Simulation summary

Compound	Symmetry	Case	Functional	δ(Sn) relative to CaSnO₃ or SnO₂ [mm/s]	QS(Sn) [mm/s]	Principal component of the electric field gradient at the tin site [×10²¹ V/m²]	Asymmetry parameter of the electric field gradient at Sn
Zn2Sn	Cmcm	119Sn Mössbauer spectrum	r2SCAN	2.54	0.64	-7.49	0.46
Sc4AlSnN2	P-6m2	119Sn Mössbauer spectrum	r2SCAN	2.13	2.73	-32.9	0.00
LaMg₂Sn₂	P4/mmm, No. 123	tin-119 Mössbauer spectra	r2SCAN	1.95	-1.10	13.2	0.00
Sn₂PSe	R3̄m, No. 166	tin-119 Mössbauer spectra	r2SCAN	3.00	-0.14	1.71	0.00